Calculated properties

Within r2SCAN + SOC, hole transport in ordered GeTe0.75S0.25 (space group P2/c) (remark: The undoped crystal's own electrons and holes change the coefficient by 10 μV/K or more up to 10¹⁸ per cm³ at 600 K and up to 10¹⁹ at 900 K, and the second set's often at heavier doping and lower temperature too. Those values hang on the gap, and on giving electrons and holes the same relaxation time. r2SCAN usually makes a gap too narrow. HSE06 gives these bands a gap of 0.65 eV) is found to have a peak relaxation-time-normalized power factor at 300 K with S at least 100 μV K⁻¹ in absolute value of 23 ×10¹⁰ W/(m K² s).
Within r2SCAN+rVV10 shifted to the HSE06 gap, C15H20Cl2N2Ru (space group P-1) is found to have a n∞ of 1.80, a high-frequency dielectric constant of 3.23, a refractive index at 589 nm of 1.84, a double refraction at long wavelengths of 0.095, an optical birefringence at 589 nm of 0.109 and an Abbe number Vd of 29.
Ba2TiO3(TeO3) (space group R3) was studied in r2SCAN shifted to the HSE06 gap, where its n∞ equals 2.17, its high-frequency dielectric constant equals 4.70, its refractive index at 589 nm equals 2.25, its double refraction at long wavelengths equals 0.123, its optical birefringence at 589 nm equals 0.145 and its Abbe number Vd equals 20.
ordered Mg0.5Zn0.5O (space group I-42d) was studied in r²SCAN, where its highest polar longitudinal optical phonon frequency equals 661 cm^-1.
Within r2SCAN+rVV10, cadmium telluride (space group P6422) (T = 300 K) is found to have a wavenumber below which vibrational modes carry 50% of the heat current of 29 cm^-1 and a wavenumber below which vibrational modes carry 90% of the heat current of 77 cm^-1.
Within HSE06, aluminium phosphate (space group P21) (ε_biax = +2.4% in the (001) plane, all other strains zero) is found to have an avg. NN distance rNN of 1.555 angstrom, a shortest Al–neighbor distance in the first coordination shell of 1.728 angstrom and a longest Al–X distance (X = first-shell neighbor) of 1.736 angstrom.
Within HSE06 + SOC, Cu3AsSeS3 (space group Cm) is found to have a 300 K thermoelectric power (TEP) without doping of -18 μV/K, a 600 K thermoelectric power (TEP) without doping of 4 μV/K and a 900 K thermoelectric power (TEP) without doping of 33 μV/K.
Cu2ZnSiSe2Te2 (space group Fmm2) was studied in r²SCAN, where its hole effective mass (harmonic mean over directions) equals 0.237 m_e.
Within r2SCAN+U, CsCo(SeO4)2 (space group P-1) is found to have a magnitude of the Co quadrupole coupling constant of 218 MHz, a highest ν_NQR(Co) of 46.6 MHz, an EFG Vzz (Se) of -6.00 ×10²¹ V/m² and an EFG asymmetry parameter η at the Se site of 0.26.
CoNi2AgN (space group P4/mmm) was studied in r²SCAN, where its energy above the convex hull equals 61 meV per atom, its cohesion energy equals 4.29 eV atom⁻¹ and its crystallographic density Dx equals 8.94 g cm⁻³.
A (100) slab of CaNi2Ga2 (thickness ≈ 8 Å) was studied in GGA-PBEsol, where its calculated band gap Eg equals 0.0 eV.
Hole transport in ordered In0.25Al0.75Sb (space group P-43m) was studied in r2SCAN + SOC (remark: The undoped crystal's own electrons and holes change the coefficient by 10 μV/K or more up to 10¹⁸ per cm³ at 900 K, and the second set's often at heavier doping and lower temperature too. Those values hang on the gap, and on giving electrons and holes the same relaxation time. r2SCAN usually makes a gap too narrow. HSE06 gives these bands a gap of 1.27 eV), where its Seebeck coefficient at 600 K and a carrier concentration of 1e+18 cm⁻³ equals 537 μV/K, its Seebeck coefficient at 600 K and a carrier concentration of 1e+19 cm⁻³ equals 341 μV/K, its Seebeck coefficient at 600 K and a carrier concentration of 1e+20 cm⁻³ equals 163 μV/K and its Seebeck coefficient at 600 K and a carrier concentration of 1e+21 cm⁻³ equals 59 μV/K.
Within r²SCAN, GdAsO3 (space group P21/c) is found to have an average volume per atom of 13 Å³/atom.
Within r²SCAN, dithorium oxide phosphate (space group Cmce) (T = 300 K) is found to have a wavenumber below which vibrational modes carry 50% of the heat current of 46 cm^-1 and a wavenumber below which vibrational modes carry 90% of the heat current of 166 cm^-1.
Within r²SCAN, Ca3Ru4Ga4 (space group I-43m) is found to have a wavelength at the reflectance minimum of 460 nm and a R_min at the reflectivity dip of 36 %.
Within r²SCAN, holmium oxyfluoride (space group R-3m) is found to have an electron–LO-phonon coupling constant αe of 4.65, an electron polaron binding energy of 307 meV, a Fröhlich α (holes) of 6.70 and an average LO phonon energy of 62 meV.
Within r²SCAN, AgNi2S3 (space group P-3m1) is found to have an ε″ (interband, 0.5 eV) of 36, an ε″ (interband, 0.75 eV) of 21, an ε″ (interband, 1 eV) of 16, an ε″ (interband, 1.25 eV) of 15, an ε″ (interband, 1.5 eV) of 15 and an ε″ (interband, 2 eV) of 21.
Within r2SCAN+rVV10, RbNa2Ge2Br7 (space group Imm2) is found to have a me* (DOS) of 1.1 m_e, an electron effective density of states (Nc) at 300 K of 2.9e+19 per cm³, a gap to the next-higher conduction band of 0.30 eV, a hole mass of 0.29 m_e, a DOS effective mass m*_DOS (holes) of 0.85 m_e and an effective density of states in the valence band at 300 K of 2e+19 per cm³.
Within GGA-PBEsol, a Rh8Al(110) slab (space group I4/mmm) (thickness t = 11.3 Å) is found to have an E_surf of 2.6 J/m2.
La2B5 (space group C2/c) was studied in r²SCAN, where its nearest-neighbour spacing d(B–B) equals 1.58 angstrom and its shortest La–B distance equals 2.76 angstrom.
ordered YMg0.75Cd0.25 (space group P4/mmm) was studied in r²SCAN, where its average Y Bader charge equals 1.15 e, its average Mg Bader charge equals -0.94 e and its average Cd Bader charge equals -1.77 e.
Within r²SCAN, Sc3MgN (space group Pm) is found to have a scandium 3d occupation number per atom of 1.8, an EF-referenced center of mass of the occupied Sc 3d partial DOS of -1.58 eV, a nitrogen 2p occupation number per atom of 4.2 and an EF-referenced center of mass of the occupied N 2p partial DOS of -4.28 eV.
Within r²SCAN, Zr2CrRh (space group P4/mmm) is found to have a reflectivity at 450 nm of 48 %, a reflectivity at 550 nm of 53 %, a reflectivity at 633 nm of 61 % and a reflectivity at 650 nm of 61 %.
Within HSE06, Pt2NiZn (space group Cmmm) is found to have a lowest optical-branch frequency at the BZ center (negative for an imaginary mode) of 51.61 cm^-1.